Task: estimate the r2SCAN+U+rVV10 result for TlIn2CrCl6 (P21/c).
Answer: field gradient Vzz (Tl) 6.94 ×10²¹ V/m², field gradient's asymmetry (Tl) 0.88, field gradient Vzz (In) 3.47 ×10²¹ V/m², field gradient's asymmetry (In) 0.59, quadrupole coupling size (In) 64.8 MHz and highest NQR line (In) 10.5 MHz

Task: estimate the r2SCAN+rVV10 result for FrCeAgTe$_3$ (P2$_1$/m, #11).
Answer: field gradient Vzz (Fr) -9.60 ×10²¹ V/m², field gradient's asymmetry (Fr) 0.68, field gradient Vzz (Ag) 1.47 ×10²¹ V/m² and field gradient's asymmetry (Ag) 0.62

Task: estimate the r2SCAN+rVV10 result for C$_{15}$H$_{19}$ClN$_2$OS (P$\bar{1}$, #2).
Answer: field gradient Vzz (O) -15.6 ×10²¹ V/m², field gradient's asymmetry (O) 0.11, quadrupole coupling size (O) 9.65 MHz, highest NQR line (O) 2.89 MHz, field gradient Vzz (S) 20.4 ×10²¹ V/m² and field gradient's asymmetry (S) 0.71

Q: What does DFT-r2SCAN give for Si$_{64}$Se (P$\bar{4}$3m, #215)?
A: The field gradient Vzz (Se) is 0.00 ×10²¹ V/m².

Q: What does DFT-r2SCAN give for Ca$_3$Pd$_3$Zn$_2$ (Cmcm, #63)?
A: The field gradient Vzz (Zn) is 2.36 ×10²¹ V/m², the field gradient's asymmetry (Zn) is 0.04, the quadrupole coupling size (Zn) is 6.97 MHz and the highest NQR line (Zn) is 2.09 MHz.

Q: What does DFT-r2SCAN give for Y(SeO$_3$)F (P2$_1$/m, #11)?
A: The field gradient Vzz (Y) is 0.87 ×10²¹ V/m², the field gradient's asymmetry (Y) is 0.26, the field gradient Vzz (Se) is -35.5 ×10²¹ V/m², the field gradient's asymmetry (Se) is 0.16, the field gradient Vzz (F) is 3.45 ×10²¹ V/m² and the field gradient's asymmetry (F) is 0.27.

Q: What does DFT-r2SCAN give for TiCu$_4$Zn (F$\bar{4}$3m, #216)?
A: The field gradient Vzz (Ti) is 0.00 ×10²¹ V/m², the field gradient Vzz (Cu) is -5.96 ×10²¹ V/m², the field gradient's asymmetry (Cu) is 0.00, the quadrupole coupling size (Cu) is 31.7 MHz, the highest NQR line (Cu) is 15.9 MHz and the field gradient Vzz (Zn) is 0.00 ×10²¹ V/m².

Task: estimate the r2SCAN+rVV10 result for AgSn$_2$Te$_4$ (R$\bar{3}$m, #166).
Answer: field gradient Vzz (Ag) 1.06 ×10²¹ V/m², field gradient's asymmetry (Ag) 0.00, field gradient Vzz (Sn) -0.29 ×10²¹ V/m² and field gradient's asymmetry (Sn) 0.00

Task: estimate the DFT-r2SCAN result for Ca$_3$Cu$_2$Sn$_3$ (C2/m, #12).
Answer: field gradient Vzz (Cu) 6.39 ×10²¹ V/m², field gradient's asymmetry (Cu) 0.32, quadrupole coupling size (Cu) 34.0 MHz and highest NQR line (Cu) 17.3 MHz

Task: estimate the DFT-r2SCAN result for Y2Cu2Ge3 (Cmcm).
Answer: field gradient Vzz (Cu) -1.72 ×10²¹ V/m², field gradient's asymmetry (Cu) 0.60, quadrupole coupling size (Cu) 9.17 MHz and highest NQR line (Cu) 4.85 MHz

Q: What does DFT-r2SCAN give for V$_3$AsTe$_3$ (P6$_3$/m, #176)?
A: The field gradient Vzz (V) is 1.35 ×10²¹ V/m², the field gradient's asymmetry (V) is 0.64, the quadrupole coupling size (V) is 1.70 MHz, the highest NQR line (V) is 0.349 MHz, the field gradient Vzz (As) is -2.29 ×10²¹ V/m² and the field gradient's asymmetry (As) is 0.00.

Q: What does r2SCAN+rVV10 give for RbScSiSe$_4$ (P2$_1$/m, #11)?
A: The field gradient Vzz (Rb) is 2.44 ×10²¹ V/m², the field gradient's asymmetry (Rb) is 0.49, the quadrupole coupling size (Rb) is 7.87 MHz, the highest NQR line (Rb) is 4.09 MHz, the field gradient Vzz (Sc) is -3.10 ×10²¹ V/m² and the field gradient's asymmetry (Sc) is 0.74.

Task: estimate the DFT-r2SCAN result for ZnAlB (P$\bar{3}$m1, #164).
Answer: field gradient Vzz (Zn) -5.14 ×10²¹ V/m², field gradient's asymmetry (Zn) 0.00, quadrupole coupling size (Zn) 15.2 MHz, highest NQR line (Zn) 4.55 MHz, field gradient Vzz (Al) -0.79 ×10²¹ V/m² and field gradient's asymmetry (Al) 0.00

Q: What does r2SCAN+rVV10 give for Pu(HF$_2$)F$_3$ (C2/c, #15)?
A: The field gradient Vzz (H) is 1.08 ×10²¹ V/m², the field gradient's asymmetry (H) is 0.09, the quadrupole coupling size (H) is 0.075 MHz and the highest NQR line (H) is 0.058 MHz.

Q: What does DFT-r2SCAN give for MgNi$_2$Cu$_3$ (P6/mmm, #191)?
A: The field gradient Vzz (Mg) is 2.09 ×10²¹ V/m², the field gradient's asymmetry (Mg) is 0.00, the quadrupole coupling size (Mg) is 10.1 MHz, the highest NQR line (Mg) is 3.02 MHz, the field gradient Vzz (Ni) is -0.41 ×10²¹ V/m² and the field gradient's asymmetry (Ni) is 0.00.

Q: What does r2SCAN+rVV10 give for Rb$_2$AgCaCl$_5$ (Cmc2$_1$, #36)?
A: The field gradient Vzz (Ag) is 9.69 ×10²¹ V/m², the field gradient's asymmetry (Ag) is 0.60, the field gradient Vzz (Ca) is 1.24 ×10²¹ V/m², the field gradient's asymmetry (Ca) is 0.14, the quadrupole coupling size (Ca) is 1.23 MHz and the highest NQR line (Ca) is 0.262 MHz.